With r2SCAN+rVV10, we obtain for orthorhombic AsGePZn (space group I2₁2₁2₁, no. 24) a total magnetic moment of 0.00 μB/formula unit.
With HISS, we obtain for tetragonal CrMoO₈Sm₂ (space group I-4m2, no. 119) (remark: another spin order may be lower) a total magnetic moment of 12.0 μB/formula unit.
With r2SCAN, we obtain for trigonal C₃N₃Ti₄V₂ (space group P3m1, no. 156) (remark: doubtful: two programs disagree under PBEsol; another spin order may be lower) a total magnetic moment of 2.46 μB/formula unit.
With r2SCAN, we obtain for rhombohedral N₈Sc₅Ti₃ (space group R-3m, no. 166) a total magnetic moment of 0.00 μB/formula unit.
Calculations on trigonal CoO₂S₂Sr₂Zn (space group P3m1, no. 156) with HSE06 (remark: other calculations of this phase find no net moment) yield a total magnetic moment of 3.00 μB/formula unit.
With r2SCAN+rVV10, we obtain for KEuPSe4 (space group Pnma) a total magnetic moment of 7.0 μB/formula unit.
With HSE06, we obtain for tetragonal Cu₂FePd (space group P4mm, no. 99) (remark: another spin order may be lower) a total magnetic moment of 3.51 μB/formula unit.
Calculations on hexagonal AlHfPd (space group P-62c, no. 190) with r2SCAN yield a total magnetic moment of 0.00 μB/formula unit.